{"formula": "KScBr4", "sg": "Cmc21", "xc": "r²SCAN", "volumetric mass density [g/cm3]": 3.36, "formation energy ΔEcp relative to the most competing phases [meV atom⁻¹]": 51, "atomization energy per atom [eV/atom]": 3.64}
{"formula": "NaTl-type LiCd", "sg": "Fd-3m", "xc": "GGA-PBE", "volumetric mass density [g/cm3]": 5.20, "formation energy ΔEcp relative to the most competing phases [meV atom⁻¹]": -75, "atomization energy per atom [eV/atom]": 1.44, "DOS(EF) [per eV per atom]": 0.34}
{"formula": "Ba2NiPdH6", "sg": "I4/mmm", "case": "no spin", "xc": "r²SCAN", "volumetric mass density [g/cm3]": 5.80, "atomization energy per atom [eV/atom]": 3.19}
{"formula": "Cu2USi2", "sg": "I4/mmm", "xc": "r²SCAN", "volumetric mass density [g/cm3]": 8.80, "formation energy ΔEcp relative to the most competing phases [meV atom⁻¹]": -72, "atomization energy per atom [eV/atom]": 4.95, "DOS(EF) [per eV per atom]": 0.44}
{"formula": "WFeCl6", "sg": "C2/c", "xc": "r2SCAN+U+rVV10", "volumetric mass density [g/cm3]": 3.88, "formation energy ΔEcp relative to the most competing phases [meV atom⁻¹]": -11}
{"formula": "ordered ZnGeAs1.5P0.5", "sg": "Fmm2", "xc": "r2SCAN+D4", "volumetric mass density [g/cm3]": 5.12, "formation energy ΔEcp relative to the most competing phases [meV atom⁻¹]": 30}
{"formula": "KSbAs2O8", "sg": "P-3m1", "xc": "GGA-PBE", "volumetric mass density [g/cm3]": 3.45, "formation energy ΔEcp relative to the most competing phases [meV atom⁻¹]": 80, "atomization energy per atom [eV/atom]": 4.14}
{"formula": "Li3Bi-type Na3N", "xc": "r²SCAN", "volumetric mass density [g/cm3]": 2.42, "formation energy ΔEcp relative to the most competing phases [meV atom⁻¹]": 422}
{"formula": "InFe2KO5", "sg": "C2/c", "xc": "r2SCAN+U", "volumetric mass density [g/cm3]": 4.78}
{"formula": "C15 ZrV2", "sg": "Fd-3m", "xc": "GGA-PBEsol", "volumetric mass density [g/cm3]": 6.72, "DOS(EF) [per eV per atom]": 1.74, "experimental value": "density 6.4 g/cm³"}
{"formula": "Al2Re2VTa3", "sg": "C2", "xc": "r²SCAN", "volumetric mass density [g/cm3]": 13.59, "formation energy ΔEcp relative to the most competing phases [meV atom⁻¹]": 82, "atomization energy per atom [eV/atom]": 6.69, "DOS(EF) [per eV per atom]": 0.46}
{"formula": "Ga5Zn6Ca3", "sg": "Immm", "xc": "r²SCAN", "volumetric mass density [g/cm3]": 5.54, "formation energy ΔEcp relative to the most competing phases [meV atom⁻¹]": 31, "atomization energy per atom [eV/atom]": 2.47, "DOS(EF) [per eV per atom]": 0.29}
{"formula": "MoLiF6", "sg": "P-1", "xc": "r2SCAN+U", "volumetric mass density [g/cm3]": 3.53, "formation energy ΔEcp relative to the most competing phases [meV atom⁻¹]": -26}
{"formula": "AlLuCl6", "sg": "R3", "xc": "r2SCAN+rVV10", "volumetric mass density [g/cm3]": 3.44, "formation energy ΔEcp relative to the most competing phases [meV atom⁻¹]": 18, "atomization energy per atom [eV/atom]": 4.25}
{"formula": "Ba2RaCl6", "sg": "Immm", "xc": "r2SCAN+rVV10", "volumetric mass density [g/cm3]": 3.97, "formation energy ΔEcp relative to the most competing phases [meV atom⁻¹]": 19, "atomization energy per atom [eV/atom]": 4.55}
{"formula": "Co2CeB2C", "sg": "I4/mmm", "xc": "r²SCAN", "volumetric mass density [g/cm3]": 7.45, "formation energy ΔEcp relative to the most competing phases [meV atom⁻¹]": 6, "atomization energy per atom [eV/atom]": 5.98, "DOS(EF) [per eV per atom]": 0.31}
{"formula": "TaNF", "sg": "P21/c", "xc": "r²SCAN", "volumetric mass density [g/cm3]": 9.56, "formation energy ΔEcp relative to the most competing phases [meV atom⁻¹]": 203, "atomization energy per atom [eV/atom]": 6.52}
{"formula": "Sn3Ba", "sg": "P63/mmc", "xc": "GGA-PBE", "volumetric mass density [g/cm3]": 6.32, "formation energy ΔEcp relative to the most competing phases [meV atom⁻¹]": -18, "atomization energy per atom [eV/atom]": 3.32, "DOS(EF) [per eV per atom]": 0.43}
{"formula": "Pb2Tl2Pd", "sg": "P4/mnc", "xc": "r²SCAN", "volumetric mass density [g/cm3]": 11.49, "formation energy ΔEcp relative to the most competing phases [meV atom⁻¹]": 58, "atomization energy per atom [eV/atom]": 2.85, "DOS(EF) [per eV per atom]": 0.52}
{"formula": "Os2AcB2", "sg": "Fddd", "xc": "r²SCAN", "volumetric mass density [g/cm3]": 13.09, "formation energy ΔEcp relative to the most competing phases [meV atom⁻¹]": -90, "atomization energy per atom [eV/atom]": 6.87, "DOS(EF) [per eV per atom]": 0.33}
{"formula": "Ta3GeC", "sg": "Pnma", "xc": "r²SCAN", "volumetric mass density [g/cm3]": 13.81, "formation energy ΔEcp relative to the most competing phases [meV atom⁻¹]": 197, "atomization energy per atom [eV/atom]": 7.44, "DOS(EF) [per eV per atom]": 0.46}
{"formula": "NaV2O5", "sg": "Cmcm", "xc": "r2SCAN+U", "volumetric mass density [g/cm3]": 3.04, "formation energy ΔEcp relative to the most competing phases [meV atom⁻¹]": 40, "experimental value": "NaV2O5 (α', Pmn21): density 3.42 g/cm³ (directly measured density)"}
{"formula": "HfSe2O6", "sg": "P21/c", "xc": "GGA-PBE", "volumetric mass density [g/cm3]": 3.98, "formation energy ΔEcp relative to the most competing phases [meV atom⁻¹]": -73, "atomization energy per atom [eV/atom]": 5.06}
{"formula": "Zn2Li5Cs2Cl11", "sg": "R3", "xc": "r²SCAN", "volumetric mass density [g/cm3]": 2.48, "formation energy ΔEcp relative to the most competing phases [meV atom⁻¹]": 31, "atomization energy per atom [eV/atom]": 3.23}
{"formula": "AlLi2Si", "sg": "F-43m", "xc": "r²SCAN", "volumetric mass density [g/cm3]": 1.92, "atomization energy per atom [eV/atom]": 2.90, "DOS(EF) [per eV per atom]": 0.571}
{"formula": "BaCl3", "sg": "P21/m", "xc": "r²SCAN", "volumetric mass density [g/cm3]": 3.17, "atomization energy per atom [eV/atom]": 3.48, "DOS(EF) [per eV per atom]": 0.124}
{"formula": "Ga5V11", "sg": "I422", "xc": "GGA-PBE", "volumetric mass density [g/cm3]": 6.71, "formation energy ΔEcp relative to the most competing phases [meV atom⁻¹]": 79, "atomization energy per atom [eV/atom]": 4.63, "DOS(EF) [per eV per atom]": 1.18}
{"formula": "C15 Ni2Ca", "xc": "r²SCAN", "volumetric mass density [g/cm3]": 5.80, "formation energy ΔEcp relative to the most competing phases [meV atom⁻¹]": -19, "atomization energy per atom [eV/atom]": 3.92, "DOS(EF) [per eV per atom]": 0.74}
{"formula": "AuPtKO4", "sg": "Pnma", "xc": "r²SCAN", "volumetric mass density [g/cm3]": 7.32, "formation energy ΔEcp relative to the most competing phases [meV atom⁻¹]": 29, "atomization energy per atom [eV/atom]": 3.80, "DOS(EF) [per eV per atom]": 0.39}
{"formula": "NiW4Ta4Se", "sg": "P4/nmm", "xc": "r2SCAN+rVV10", "volumetric mass density [g/cm3]": 15.95, "formation energy ΔEcp relative to the most competing phases [meV atom⁻¹]": 54, "atomization energy per atom [eV/atom]": 7.68, "DOS(EF) [per eV per atom]": 0.38}
{"formula": "AuCs2", "sg": "Fm-3m", "xc": "r²SCAN", "volumetric mass density [g/cm3]": 4.79, "atomization energy per atom [eV/atom]": 1.84, "DOS(EF) [per eV per atom]": 0.68}
{"formula": "PdRhMg2", "sg": "Fm-3m", "xc": "r²SCAN", "volumetric mass density [g/cm3]": 7.10, "formation energy ΔEcp relative to the most competing phases [meV atom⁻¹]": -5, "atomization energy per atom [eV/atom]": 3.87, "DOS(EF) [per eV per atom]": 0.25}